Compound; Space group; lab value; Functional; Constant-volume heat capacity at 50 K [J/(mol K)]; Constant-volume heat capacity at 100 K [J/(mol K)]; Constant-volume heat capacity at 200 K [J/(mol K)]; Constant-volume heat capacity at 298 K [J/(mol K)]; Constant-volume heat capacity at 600 K [J/(mol K)]; Constant-volume heat capacity at 1000 K [J/(mol K)]
cinnabar-type HgO; -; HgO (red orthorhombic, Pnma): heat capacity = 44.06 J/(mol K) (single crystal, 298 K); r²SCAN+rVV10; 19.0; 28.0; 37.6; 42.8; 47.8; 49.0
ZnEuAsF; P4/nmm; -; r2SCAN; 33.6; 66.4; 88.4; 94.4; 98.4; 99.2
ZrNiTeO6; P-31c; -; r²SCAN+U; 24.3; 63.9; 128.7; 166.5; 207.0; 217.8
MnCsF4; P4/n; -; r²SCAN+U; 42.6; 78.0; 114.0; 129.6; 143.4; 147.6
Y2BaF8; C2/m; heat capacity = 230 J/(mol K) (monoclinic); r2SCAN; 45; 120; 208; 240; 265; 271
Te2O3F2; P-1; -; r²SCAN+rVV10; 30.8; 67.9; 115.5; 140.0; 163.8; 170.8
Sr5BaO6; C2/m; -; r2SCAN; 64; 157; 244; 271; 292; 296
Sc4TiN5; I4/mmm; -; r2SCAN; 9; 51; 138; 186; 231; 242